Formula; Symmetry; Functional; Result
Ba6MgAu; I4/mmm; r2SCAN+SOC; "conventional cell volume 802.8 Å³; number of formula units Z 2"
tetragonal CaPbN; P4/nmm; r2SCAN+rVV10; "conventional cell volume 125.8 Å³; number of atoms in the cell 6; volume per atom 20.97 Å³"
LaGaSe2; P21/m; r2SCAN; "conventional cell volume 200.9 Å³; number of formula units Z 2; volume per atom 25.12 Å³"
3R-InSe; -; r2SCAN+D3(BJ); "conventional cell volume (hexagonal axes) 354.7 Å³; number of atoms in the cell 12"
monoclinic In2TaNbO8; P2; HSE06; "conventional cell volume 144.5 Å³; number of formula units Z 1; volume per atom 12.04 Å³"
monoclinic AgCrS2; C2/m; PBEsol; conventional cell volume (8 atoms) 143.9 Å³
orthorhombic W2SSe3; Pmm2; GFN1-xTB (tight binding); conventional cell volume (12 atoms) 220.1 Å³
orthorhombic Sc2ZrCu2Si3; Cmcm; PBE; "conventional cell volume 521.0 Å³; number of formula units Z 4"
rhombohedral LuOCl; R-3m; optB86b-vdW; conventional cell volume (hexagonal axes, Z = 6) 329.2 Å³
tetragonal TiPtAg; P4/nmm; HISS; "conventional cell volume 97.09 Å³; number of atoms in the cell 6"
Na2Cr(AsO4)(CO3); P21/m; r2SCAN+U; conventional cell volume (Z = 2) 310.8 Å³
Ti2FeH2; I4/mmm; SevenNet-l3i5 (machine-learned potential); "conventional cell volume 100.8 Å³; number of atoms in the cell 10"
LiAlTe2; I-42d; PBEsol; "conventional cell volume 472.6 Å³; number of atoms in the cell 16; volume per atom 29.54 Å³"
FeIr2Co4; Amm2; PBEsol; "conventional cell volume 326.1 Å³; number of formula units Z 4"
wolframite-type GaNbO4; -; r2SCAN; conventional cell volume (12 atoms) 127.2 Å³
triclinic MnGa2; P-1; r2SCAN; "conventional cell volume 90.66 Å³; number of atoms in the cell 6; volume per atom 15.11 Å³"